First-principles data

DFT (r2SCAN) predicts that rhombohedral Na2Pt(BO3)2 (R-3) has an electrons per atom (filled shells, Pt 5d) of 7.7, a band centre from the valence band top (filled shells, Pt 5d) of -3.29 eV, an electrons per atom (filled shells, B 2p) of 1.0, a band centre from the valence band top (filled shells, B 2p) of -5.12 eV, an electrons per atom (filled shells, O 2p) of 5.0 and a band centre from the valence band top (filled shells, O 2p) of -3.56 eV.
DFT (r2SCAN) predicts that triclinic Y3MgCo (P-1) has an electrons per atom (filled shells, Y 4d) of 2.2, a band centre from the Fermi level (filled shells, Y 4d) of -1.32 eV, an electrons per atom (filled shells, Co 3d) of 7.9 and a band centre from the Fermi level (filled shells, Co 3d) of -2.08 eV.
DFT (r2SCAN) predicts that rhombohedral Nb3Mo3Si2 (R32) has an electrons per atom (filled shells, Nb 4d) of 4.3, a band centre from the Fermi level (filled shells, Nb 4d) of -2.47 eV, an electrons per atom (filled shells, Mo 4d) of 5.3, a band centre from the Fermi level (filled shells, Mo 4d) of -2.44 eV, an electrons per atom (filled shells, Si 3p) of 2.8 and a band centre from the Fermi level (filled shells, Si 3p) of -3.77 eV.
DFT (r2SCAN) predicts that tetragonal Nb2Ru5GaSi2 (P4/mbm) has an electrons per atom (filled shells, Ga 4p) of 2.2, a band centre from the Fermi level (filled shells, Ga 4p) of -3.69 eV, an electrons per atom (filled shells, Si 3p) of 2.6 and a band centre from the Fermi level (filled shells, Si 3p) of -5.01 eV.
r²SCAN+rVV10 predicts that PaF5 (I4/m) has an electrons per atom (filled shells, Pa 6d) of 1.2, a band centre from the valence band top (filled shells, Pa 6d) of -2.62 eV, an electrons per atom (filled shells, Pa 5f) of 1.4, a band centre from the valence band top (filled shells, Pa 5f) of -1.49 eV, an electrons per atom (filled shells, F 2p) of 5.3 and a band centre from the valence band top (filled shells, F 2p) of -1.66 eV.
DFT (r2SCAN) predicts that monoclinic Hf2V2O8(SO4) (Cc) has an electrons per atom (filled shells, Hf 5d) of 1.6, a band centre from the valence band top (filled shells, Hf 5d) of -3.16 eV, an electrons per atom (filled shells, V 3d) of 2.9, a band centre from the valence band top (filled shells, V 3d) of -3.09 eV, an electrons per atom (filled shells, S 3p) of 1.2 and a band centre from the valence band top (filled shells, S 3p) of -6.66 eV.
r²SCAN+U gives triclinic MgMn2(PO4)2F2 (P1) an electrons per atom (filled shells, Mn 3d) of 4.8, a band centre from the valence band top (filled shells, Mn 3d) of -3.82 eV, an electrons per atom (filled shells, P 3p) of 1.0, a band centre from the valence band top (filled shells, P 3p) of -6.04 eV, an electrons per atom (filled shells, O 2p) of 5.1 and a band centre from the valence band top (filled shells, O 2p) of -3.81 eV.
DFT (r2SCAN) predicts that tetragonal Ba2NiGa7 (P-4m2) has an electrons per atom (filled shells, Ga 4p) of 2.3 and a band centre from the Fermi level (filled shells, Ga 4p) of -3.09 eV.
DFT (r2SCAN) gives orthorhombic La6MgNi2 (Immm) an electrons per atom (filled shells, La 5d) of 2.4, a band centre from the Fermi level (filled shells, La 5d) of -1.33 eV, an electrons per atom (filled shells, La 4f) of 0.1, a band centre from the Fermi level (filled shells, La 4f) of -1.27 eV, an electrons per atom (filled shells, Ni 3d) of 8.8 and a band centre from the Fermi level (filled shells, Ni 3d) of -2.19 eV.
DFT (r2SCAN) predicts that calcite lutetium borate (R-3c) has an electrons per atom (filled shells, Lu 5d) of 1.1, a band centre from the valence band top (filled shells, Lu 5d) of -3.38 eV, an electrons per atom (filled shells, Lu 4f) of 14, a band centre from the valence band top (filled shells, Lu 4f) of -1.84 eV, an electrons per atom (filled shells, B 2p) of 1.0 and a band centre from the valence band top (filled shells, B 2p) of -4.57 eV.
DFT (r2SCAN) gives orthorhombic Ba2MoN3 (Cmce) an electrons per atom (filled shells, Ba 5p) of 5.9, a band centre from the Fermi level (filled shells, Ba 5p) of -14.26 eV, an electrons per atom (filled shells, Mo 4d) of 4.1, a band centre from the Fermi level (filled shells, Mo 4d) of -5.19 eV, an electrons per atom (filled shells, N 2p) of 4.3 and a band centre from the Fermi level (filled shells, N 2p) of -4.22 eV.
DFT (r2SCAN) gives monoclinic Rb3LaAc2O6 (C2/m) an electrons per atom (filled shells, Ac 6d) of 1.2, a band centre from the valence band top (filled shells, Ac 6d) of -1.43 eV, an electrons per atom (filled shells, Ac 5f) of 0.5, a band centre from the valence band top (filled shells, Ac 5f) of -0.93 eV, an electrons per atom (filled shells, O 2p) of 4.9 and a band centre from the valence band top (filled shells, O 2p) of -0.98 eV.